We ran SevenNet-0 (machine-learned potential) on MgHgTe₂ (#39) and found that its Voigt–Reuss–Hill shear modulus is 11.05 GPa, its Hill Young's modulus E_H is 30.02 GPa, its max. Γ phonon freq. (computed cell) is 247.6 cm-1, its relative energy E_rel (reference: I4̄2d ordering) is -4.053 meV/atom, its Poisson's ratio (Voigt–Reuss–Hill average) is 0.358 and its longitudinal acoustic velocity (polycrystalline average) is 2.997 km/s.
When VPd₈In₂ (#12) is calculated with DFT-r2SCAN, the average partial charge on vanadium by Bader partitioning is 1.27 e, the average partial charge on palladium by Bader partitioning is -0.35 e and the average partial charge on indium by Bader partitioning is 0.76 e.
When Ce₃Sn₅ (#63) is calculated with DFT-r2SCAN, the crystal density is 7.43 g cm⁻³.
We ran r2SCAN+rVV10 on Y₄GeSbSe₂ (#10) and found that its real dielectric function ε_1(633 nm) is 7.0 and its absorptive part ε_2 of the complex permittivity for 633 nm light is 9.4.
We ran TM on WTa4Nb2 (Cm) and found that its DOS near E_F (about ±0.4 eV) is 1.177 states/eV per atom.
We ran r2SCAN + SOC on MnNi₅Rh₄ (#12) and found that its magnetocrystalline anisotropy energy per unit volume is 1.40 MJ/m³, its magnetocrystalline energy is 0.18 meV per magnetic atom, its magnetocrystalline anisotropy field μ₀H_A is 3.5 T, its hardness parameter κ is 1.31, its BH_max limit is 204 kJ/m³ and its magnetic polarization J (spin only) is 1.01 T.
We ran DFT-r2SCAN on CaAgBiF₆ (#102) and found that its EFG V_zz (Bi) is 10.8 ×10²¹ V/m², its Bi quadrupolar asymmetry parameter η_Q is 0.63, its magnitude of e²qQ/h at the Bi site is 110 MHz and its frequency of the uppermost Bi NQR line is 17.7 MHz.
We ran DFT-HSE06 on scheelite-type gadolinium vanadate and found that its high-frequency dielectric constant is 4.40, its index of refraction is 2.10, its Δn is 0.081, its sub-gap reflectivity R is 0.126 and its clamped-ion polarisability is 9.27 Å³ per formula unit.